Calculated properties

1. As16S17 (P1, no. 1): r2SCAN high-frequency dielectric constant ε_∞ (r2SCAN) 5.57
2. ScSrSiBO6 (P21/c, no. 14): r2SCAN high-frequency dielectric constant ε_∞ (r2SCAN) 3.36
3. Ca3N2 (P63/mmc): r2SCAN high-frequency dielectric constant ε_∞ (r2SCAN) 5.28
4. palmierite-type Nb2Ba3O8 (R-3m, no. 166): r2SCAN high-frequency dielectric constant ε_∞ (r2SCAN) 3.56
5. barium selenite (Cc, no. 9): r2SCAN high-frequency dielectric constant ε_∞ (r2SCAN) 3.48
6. CsSbAs (C2/m, no. 12): r2SCAN high-frequency dielectric constant ε_∞ (r2SCAN) 7.61
7. Mg2HgSe3 (Cc): r2SCAN high-frequency dielectric constant ε_∞ (r2SCAN) 5.60
8. Mo2InCuO8 (C2/c, no. 15): r2SCAN high-frequency dielectric constant ε_∞ (r2SCAN) 10.04
9. GaN5O14 (C2, no. 5): r2SCAN high-frequency dielectric constant ε_∞ (r2SCAN) 2.44
10. potassium lutetium double tungstate (C2/c, no. 15): r2SCAN high-frequency dielectric constant ε_∞ (r2SCAN) 4.14
11. Ba2Sr3B3O9Br (C2221, no. 20): r2SCAN high-frequency dielectric constant ε_∞ (r2SCAN) 3.08
12. CaZn2BeO4 (I-42m): r2SCAN high-frequency dielectric constant ε_∞ (r2SCAN) 3.83
13. CuInAl4S8 (R3m): r2SCAN high-frequency dielectric constant ε_∞ (r2SCAN) 6.36
14. KSrNb2O6F (Ima2): r2SCAN high-frequency dielectric constant ε_∞ (r2SCAN) 4.31
15. Li2CaSn2Te4 (R-3m): r2SCAN high-frequency dielectric constant ε_∞ (r2SCAN) 10.30
16. ternary skutterudite Ge3Ir2S3: r2SCAN high-frequency dielectric constant ε_∞ (r2SCAN) 11.99
17. AgCuAl2O4 (P-6m2): r2SCAN high-frequency dielectric constant ε_∞ (r2SCAN) 5.30
18. TiGeF6 (Cc): r2SCAN high-frequency dielectric constant ε_∞ (r2SCAN) 2.59
19. Cs2UO2(NO3)4 (P21/c): r2SCAN high-frequency dielectric constant ε_∞ (r2SCAN) 2.70